First-principles data

Formula & Space group & Case & Method & Remark & Result & experiment \\
\hline
magnesiotaaffeite-2N'2S (Mg$_3$BeAl$_8$O$_{16}$) & - & - & r²SCAN shifted to the HSE06 gap & - & refractive index in the long-wavelength limit 1.67; ion-clamped dielectric constant 2.80; index of refraction at 589 nm 1.69; optical anisotropy Δn in the long-wavelength limit 0.003; Δn at 589 nm 0.003; Abbe number (ν$_d$) 83 & refractive index = 1.72 (taaffeite, at 589 nm, mean index), size of the birefringence = 0.004 (taaffeite, single crystal, at 589 nm) \\
SrLaPtAu & Amm2 & - & r²SCAN & - & Drude plasma energy ħΩ_p 4.04 eV; Fermi velocity v$_F$ (rms) 4.81 ×10⁵ m/s; resistivity–mean free path product (ρλ) 15.3 ×10⁻¹⁶ Ω m²; ħω_p,min 3.46 eV; maximum plasma energy ħω_p 4.47 eV; ρ$_{0λ}$ along the best axis 13.0 ×10⁻¹⁶ Ω m² & - \\
PtInPb & P4/nmm & in the PtAlIn lattice & r²SCAN-L & - & electronic DOS in a window of about ±0.2 eV centered on the Fermi energy 0.304 states/eV per atom & - \\
Sc$_2$TeSe$_2$ & Immm & substitutional Mn impurity at the Sc site & r²SCAN+rVV10 with HSE06 band edges & - & full width at half maximum of the emission band at 300 K for electron capture at charge 0 0.31 eV & - \\
La$_3$Cr$_2$CmV$_2$O$_{12}$ & Pmm2 & - & r²SCAN+U & - & electric field gradient V$_{zz}$ at Cr -1.10 ×10²¹ V/m²; EFG asymmetry (Cr) 0.81; Cr quadrupolar coupling constant C$_Q$ (absolute value) 3.98 MHz; position of the highest-frequency peak in the chromium NQR spectrum 2.20 MHz; electric field gradient V$_{zz}$ at V 7.43 ×10²¹ V/m²; EFG asymmetry (V) 0.53 & - \\
(0001) ScGa$_2$AlO$_6$ surface & R3 & - & r²SCAN & - & surface energy γ 1.5 J/m^2 & - \\
(010) wolframite-type MnMoO$_4$ surface & - & 2 O termination above Mn, from the bulk band edges & r²SCAN+U & - & surface EA 4.2 eV & - \\
monoclinic Ga$_2$O$_3$ & - & complex of a substitutional Cl impurity at the O site and a substitutional Ge impurity at the Ga site & HSE & - & binding energy of the complex (positive means attraction) for Cl$_\text{O}$ (q = +1) + Ge$_\text{Ga}$ (q = +1) ⇌ (Cl$_\text{O}$–Ge$_\text{Ga}$) (q = +2) -0.83 eV; binding energy of the complex (positive means attraction) for Cl$_\text{O}$ (q = +1) + Ge$_\text{Ga}$ (q = +1) + 2 e⁻ ⇌ (Cl$_\text{O}$–Ge$_\text{Ga}$) (q = 0) -0.13 eV & - \\
KGeP & P6$_3$mc & - & r²SCAN & - & bulk modulus B$_0$ 40 GPa & - \\
CuNiSb & P4/nmm & in the RhNiSb lattice & vdW-DF2 & - & electronic DOS in a window of about ±0.2 eV centered on the Fermi energy 0.729 states/eV per atom & - \\
amorphous Hf94Y6 oxide & - & - & r²SCAN+rVV10 & a learned potential made the glass & harmonic heat capacity at 100 K 0.117 J g⁻¹ K⁻¹; harmonic heat capacity at 150 K 0.173 J g⁻¹ K⁻¹; harmonic heat capacity at 200 K 0.217 J g⁻¹ K⁻¹; harmonic heat capacity at 250 K 0.251 J g⁻¹ K⁻¹; harmonic heat capacity at 300 K 0.275 J g⁻¹ K⁻¹; harmonic heat capacity at 400 K 0.306 J g⁻¹ K⁻¹ & - \\
Ti$_2$TaO$_6$ & P4$_2$nm & - & r²SCAN+U & - & modulus of elasticity in shear 107 GPa; E 277 GPa; transverse contraction ratio 0.30; volumetric mass density 6.21 g/cm³; incompressibility K 228 GPa; universal anisotropy factor A$_U$ 1.2 & - \\
KSbF$_6$ & P4$_2$/mcm & conduction electrons & HSE06 + SOC & - & thermoelectric power (TEP) at 300 K with doping of 1e+18 per cubic centimetre -471 μV K⁻¹; thermoelectric power (TEP) at 300 K with doping of 1e+19 per cubic centimetre -276 μV K⁻¹; thermoelectric power (TEP) at 300 K with doping of 1e+20 per cubic centimetre -108 μV K⁻¹ & - \\
GaV$_3$O$_8$ & Cm & - & HSE & without scattering by spins & aa component of the lattice thermal conductivity tensor at 300 K (phonon Boltzmann equation, DFT-HSE06) 3.93 W/(m K); b-axis lattice thermal conductivity at 300 K (HSE06, phonon BTE) 7.07 W/(m K); HSE06 κ$_{ph}$(300 K) along the crystallographic c axis from the Peierls–Boltzmann equation 3.83 W/(m K); κ$_L$,avg (300 K, isotopically pure, BTE, HSE06) 4.97 W/(m K); κ$_{ph}$ at 300 K along the most thermally conductive direction, from the BTE at the HSE06 level 7.07 W/(m K) & - \\
alpha-ZrI$_2$ & - & hole carriers & r²SCAN + SOC & The undoped crystal's own electrons and holes change the coefficient by 10 μV/K or more up to 10¹⁸ per cm³ at 300 K, up to 10²⁰ at 600 K and up to 10²⁰ at 900 K, and the second set's often at heavier doping and lower temperature too. Those values, of which some even have their sign reversed, hang on the gap, and on giving electrons and holes the same relaxation time. r2SCAN usually makes a gap too narrow & thermoelectric power (TEP) at 600 K with doping of 1e+18 per cubic centimetre -24 μV K⁻¹; thermoelectric power (TEP) at 600 K with doping of 1e+19 per cubic centimetre 72 μV K⁻¹; thermoelectric power (TEP) at 600 K with doping of 1e+20 per cubic centimetre 215 μV K⁻¹; thermoelectric power (TEP) at 600 K with doping of 1e+21 per cubic centimetre 92 μV K⁻¹ & - \\
In$_2$NbCl$_6$ & P2$_1$/c & - & r²SCAN+rVV10 & - & electron m* (∥ b) 2.0 m_0; electron effective mass at 6° from the c axis 8.2 m_0; effective mass of conduction electrons along a direction inclined 6° to the reciprocal lattice vector a* 20 m_0 & - \\